Computed values

- NaDyNiWO6 (space group P21): r2SCAN+U abs(m_s) on Ni (SOC, no 4f moments) 1.71 μ_B